DFT results

## ordered In0.8Al0.2P (Imm2)
GGA-PBEsol results
unit-cell volume: 485.7 Å³
number of atoms in the cell: 20

## Ti-Re-Zn compound Ti5Re2Zn (P4/mmm)
r²SCAN results
unit cell volume (Z = 1): 124.3 Å³

## Sc8HfB12N2F (R3m)
GGA-PBEsol results
unit cell volume (hexagonal axes): 751.0 Å³
number of atoms in the cell: 72

## Rb2Ge2O3 (I213)
r²SCAN+rVV10 results
conventional cell volume: 554.7 Å³
number of atoms in the cell: 28
volume per atom: 19.81 Å³

## LiCo2IO6 (R3)
r²SCAN results
unit cell volume (hexagonal axes): 294.3 Å³
number of atoms in the cell: 30

## Hf-Rh-Cu compound HfRh2Cu (Fm-3m)
r²SCAN+D3(BJ) results
cell volume V (16 atoms): 233.5 Å³

## Nb-Ir-Al compound NbIr2Al3 (P4/mmm)
DFT-LDA results
cell volume V: 84.47 Å³
number of atoms in the cell: 6

## sodium tin fluoride (Na2SnF6) (P42/mnm)
HSE results
unit-cell volume (Z = 2): 264.4 Å³

## MgSiP2 (Cm)
vdW-DF2 results
conventional cell volume: 358.0 Å³
number of formula units Z: 4
volume per atom: 22.37 Å³

## AgPd2AuSn2 (P3m1)
MACE-MPA-0 (machine-learned potential) results
unit cell volume (6 atoms): 111.4 Å³

## SrLa2S2F4 (I4/mmm)
GGA-PBEsol results
volume of the unit cell (Z = 2): 316.1 Å³

## Sc-Cu-Ga compound ScCuGa2 (Cmcm)
r²SCAN results
cell volume: 253.8 Å³
number of atoms in the cell: 16

## K3TlNbO3F3 (I4mm)
r²SCAN+rVV10 results
volume of the conventional unit cell: 374.7 Å³
number of atoms in the cell: 22

## mercury lead sulfide (Hg3PbS4) (P-43m)
GGA-PBEsol results
unit cell volume (8 atoms): 220.2 Å³
volume per atom: 27.52 Å³

## Li2TaNbO6 (Amm2)
SevenNet-0 (machine-learned potential) results
unit-cell volume: 293.4 Å³
number of formula units Z: 2
volume per atom: 14.67 Å³

## Sr2CdIn3 (Cm)
HSE results
cell volume (12 atoms): 357.3 Å³